DFT results

Formula & Functional & Work of separation per unit area [J/m^2] & Shortest interfacial contact distance [Å] & Interface dipole potential [eV] \\
\hline
Te(10$\bar{1}$0) (P3$_1$21) on RbDyS$_2$(10$\bar{1}$4) (R$\bar{3}$m) & r2SCAN+rVV10 & 0.35 & 2.83 & 0.69 \\